| Compound | Space group | Method | Net moment [μB/formula unit] |
|---|---|---|---|
| CdZn2MnS4 | P3m1, no. 156 | r2SCAN meta-GGA | 0.00 |
| SiCO4 | C2, no. 5 | r2SCAN+rVV10 | 0.00 |
| V2MoC3 | P-6m2 | r2SCAN meta-GGA | 0.00 |
| Hf2CoNi6 | C2/m | HISS | 4.00 |